Simulation summary

Calculations on Sr$_2$Au$_4$ZnGe$_3$ [P$\bar{4}$m2] with r2SCAN meta-GGA yield a cell volume of 212.7 Å³, a number of formula units Z of 1 and a volume per atom of 21.27 Å³.